Computed values

## Ta2V3Cu (R-3m)
HSE06 results
unit cell volume (hexagonal axes, 18 atoms): 261.3 Å³